Q: What does GGA-PBEsol give for monoclinic B$_2$Al$_2$NAsP$_2$ (C2, no. 5)?
A: The volume of the conventional unit cell (16 atoms) is 217.7 Å³.

Q: What does DFT-LDA give for TlGaTi2S6 (Pmm2)?
A: The volume of the conventional unit cell is 217.5 Å³ and the number of atoms in the cell is 10.

Task: estimate the r2SCAN meta-GGA result for cubic Ag$_3$Ge (Pm-3m, no. 221).
Answer: volume of the conventional unit cell (Z = 1) 69.33 Å³

Q: What does r2SCAN+rVV10 give for rhombohedral Ca$_2$AsCl (R-3m, no. 166)?
A: The volume of the conventional unit cell (hexagonal axes) is 313.6 Å³ and the number of atoms in the cell is 12.

Task: estimate the r2SCAN-L result for tetragonal Pt$_2$AuCu (P4/mmm, no. 123).
Answer: volume of the conventional unit cell 61.60 Å³, number of atoms in the cell 4 and volume per atom 15.40 Å³

Task: estimate the r2SCAN+rVV10 result for orthorhombic YCuS$_2$ (Pnma, no. 62).
Answer: volume of the conventional unit cell (Z = 4) 327.4 Å³ and volume per atom 20.46 Å³

Task: estimate the GGA-PBEsol result for monoclinic IrAgS$_4$ (P2/m, no. 10).
Answer: volume of the conventional unit cell 108.7 Å³ and number of formula units Z 1

Q: What does r2SCAN-L give for rock-salt lead monotelluride (Fm-3m, no. 225)?
A: The volume of the conventional unit cell is 281.8 Å³ and the number of atoms in the cell is 8.

Q: What does GGA-PBE give for tetragonal PtBi$_4$ (P4/nbm, no. 125)?
A: The volume of the conventional unit cell (Z = 2) is 290.3 Å³ and the volume per atom is 29.03 Å³.

Q: What does GGA-PBE give for tetragonal YGa$_3$Te$_4$ (I422, no. 97)?
A: The volume of the conventional unit cell is 433.7 Å³ and the number of atoms in the cell is 16.

Task: estimate the PET-MAD-S 1.6 (machine-learned potential) result for AuLi (Pmma) (remark: doubtful).
Answer: volume of the conventional unit cell 60.11 Å³ and number of formula units Z 2

Q: What does OFR2 give for rock-salt TaC (Fm-3m)?
A: The volume of the conventional unit cell is 88.56 Å³ and the number of formula units Z is 4.

Q: What does r2SCAN meta-GGA give for monoclinic Pd$_6$PH$_2$ (P2$_1$/m, no. 11)?
A: The volume of the conventional unit cell (Z = 2) is 220.3 Å³.

Task: estimate the r2SCAN meta-GGA result for orthorhombic CaYCo$_2$O$_6$ (Amm2, no. 38).
Answer: volume of the conventional unit cell 198.6 Å³ and number of atoms in the cell 20

Task: estimate the EAM (force field) result for rhombohedral CoNi$_2$Cu$_2$ (R-3m, no. 166).
Answer: volume of the conventional unit cell (hexagonal axes) 169.8 Å³ and number of atoms in the cell 15

Q: What does HSE06 hybrid DFT give for rhombohedral Sr$_2$RhZn (R3m, no. 160)?
A: The volume of the conventional unit cell (hexagonal axes) is 396.2 Å³, the number of atoms in the cell is 12 and the volume per atom is 33.02 Å³.

Task: estimate the r2SCAN meta-GGA result for orthorhombic CsLi$_2$P (Pmmn, no. 59).
Answer: volume of the conventional unit cell 202.0 Å³ and number of atoms in the cell 8

Task: estimate the GGA-PBEsol result for trigonal Hf$_2$C (P-31m, no. 162).
Answer: volume of the conventional unit cell 142.2 Å³ and number of atoms in the cell 9

Task: estimate the mBEEF result for trigonal Sc$_3$Rh$_2$ (P-3m1, no. 164).
Answer: volume of the conventional unit cell 98.01 Å³ and number of formula units Z 1

Q: What does GGA-PBE give for LaN2 (P42/mnm)?
A: The volume of the conventional unit cell (6 atoms) is 94.32 Å³ and the volume per atom is 15.72 Å³.

Q: What does PET-OMATPES (a learned potential that was trained on r2SCAN), at its own relaxed structure and not DFT's give for beta-gallium monosulfide (P6$_3$/mmc, no. 194)?
A: The volume of the conventional unit cell is 176.3 Å³, the number of atoms in the cell is 8 and the volume per atom is 22.04 Å³.

Q: What does r2SCAN meta-GGA give for orthorhombic Ra$_2$Ba$_3$Ge$_3$ (Fmmm, no. 69)?
A: The volume of the conventional unit cell is 2537 Å³, the number of formula units Z is 8 and the volume per atom is 39.64 Å³.

Q: What does MACE-MPA-0 (machine-learned potential) give for orthorhombic LaY$_4$Bi$_4$Sb (Immm, no. 71)?
A: The volume of the conventional unit cell (20 atoms) is 651.7 Å³.

Q: What does PBE+U give for tetragonal V$_2$AsO$_5$ (I4$_1$/amd, no. 141)?
A: The volume of the conventional unit cell is 410.6 Å³ and the number of atoms in the cell is 32.

Task: estimate the SevenNet-0+D3(BJ) (machine-learned potential) result for orthorhombic GaSBr (Amm2, no. 38) (remark: doubtful: it relaxed to a cell whose proportions differ from the given one's by over 8%).
Answer: volume of the conventional unit cell 168.1 Å³ and number of formula units Z 2

Q: What does GGA-PBEsol give for tetragonal SrAl$_2$ZrO$_6$ (P4/mmm, no. 123)?
A: The volume of the conventional unit cell is 99.87 Å³, the number of atoms in the cell is 10 and the volume per atom is 9.987 Å³.

Q: What does HSEsol give for rhombohedral Ge$_2$C$_3$ (R3m, no. 160)?
A: The volume of the conventional unit cell (hexagonal axes) is 316.1 Å³ and the number of atoms in the cell is 30.

Q: What does SevenNet-0+D3(BJ) (machine-learned potential) give for rhombohedral BaPbCl (R-3m, no. 166)?
A: The volume of the conventional unit cell (hexagonal axes, Z = 6) is 632.3 Å³ and the volume per atom is 35.13 Å³.

Task: estimate the r2SCAN+rVV10 result for rhombohedral ZrC$_2$N$_4$ (R3c, no. 161).
Answer: volume of the conventional unit cell (hexagonal axes) 1158 Å³, number of atoms in the cell 126 and volume per atom 9.190 Å³

Task: estimate the r2SCAN meta-GGA result for tetragonal FeNiPt$_2$ (I4/mmm, no. 139).
Answer: volume of the conventional unit cell 108.1 Å³ and number of atoms in the cell 8

Q: What does HSE06 hybrid DFT give for orthorhombic Au$_2$Ag$_6$Bi (Immm, no. 71)?
A: The volume of the conventional unit cell is 342.8 Å³, the number of atoms in the cell is 18 and the volume per atom is 19.04 Å³.

Q: What does r2SCAN+U give for orthorhombic Mn$_2$OF$_3$ (Cmcm, no. 63)?
A: The volume of the conventional unit cell is 286.3 Å³, the number of formula units Z is 4 and the volume per atom is 11.93 Å³.